Computed values

Formula & Symmetry & Case & Theory & Calculated energy band gap [eV] \\
\hline
Ca$_{2}$Co$_{3}$Cd & R$\bar{3}$m & magnetic moments in a 120° arrangement & LDA & 0.00 \\